Task: estimate the GW (G0W0@r2SCAN) result for K2NbO6Ta (Cm) (-1% axial strain in the [001] direction).
Answer: computed smallest valence-to-conduction band gap at the same k-point 3.815 eV

Task: estimate the HSE result for MgNOY (P4/mmm).
Answer: computed smallest valence-to-conduction band gap at the same k-point 2.195 eV

Task: estimate the r²SCAN result for CdNa2S4Sn (I-4).
Answer: computed smallest valence-to-conduction band gap at the same k-point 2.451 eV

Q: What does HSE06+D3(BJ) give for C22H18O2 (P-1) (at 0.5 GPa) (remark: doubtful: the cell isn't fully relaxed)?
A: The computed smallest valence-to-conduction band gap at the same k-point is 3.213 eV and the hole eff. mass (directional harmonic avg.) is 3.782 m_e.

Q: What does M05-2X give for Al2BGaP4 (R3m) (biaxially strained by -1.2% in the (0001) plane)?
A: The computed smallest valence-to-conduction band gap at the same k-point is 4.208 eV.

Task: estimate the evGW@r2SCAN result for Ga6Se5S (P3m1) (at 1.5 GPa).
Answer: computed smallest valence-to-conduction band gap at the same k-point 2.368 eV

Task: estimate the GGA-PBEsol result for GaAl3PSb3 (Pm).
Answer: computed smallest valence-to-conduction band gap at the same k-point 0.531 eV

Q: What does HISS give for Cd2Cs2SnTe4 (C2/m)?
A: The computed smallest valence-to-conduction band gap at the same k-point is 2.004 eV.

Task: estimate the HISS result for Al2MnV (F-43m) (-2% axial strain in the [110] direction).
Answer: computed smallest valence-to-conduction band gap at the same k-point 0.496 eV, ΔE vs. the undeformed cell -6.366 meV atom⁻¹ and uniaxial stress σ (positive in tension) 3.791 GPa

Task: estimate the HSEsol result for Au2Br6LaRb (R3) (with the lattice vectors of RbLaIn2Br6).
Answer: computed smallest valence-to-conduction band gap at the same k-point 2.975 eV

Task: estimate the DSH result for MgO4W (I41/a).
Answer: computed smallest valence-to-conduction band gap at the same k-point 5.823 eV
Experiment gives MgO4W (wolframite, P2/c) a band gap of 4.06 eV (direct, optical absorption).

Task: estimate the DFT-LDA result for AgScSe2 (I-42d) (with the lattice vectors of AgInSe2).
Answer: computed smallest valence-to-conduction band gap at the same k-point 1.912 eV

Task: estimate the MGGAC result for BeCdTe4Zn2 (Cm).
Answer: computed smallest valence-to-conduction band gap at the same k-point 2.752 eV

Q: What does GW (G0W0@r2SCAN) give for In2GaAlAs4 (R3m)?
A: The computed smallest valence-to-conduction band gap at the same k-point is 0.961 eV.

Q: What does revPBE0 give for Ba2O5Sc2 (P4/mmm) (P = 9 GPa)?
A: The computed smallest valence-to-conduction band gap at the same k-point is 3.888 eV.

Q: What does B3PW91 give for ordered Rb0.6Li0.4I (Immm)?
A: The computed smallest valence-to-conduction band gap at the same k-point is 4.896 eV.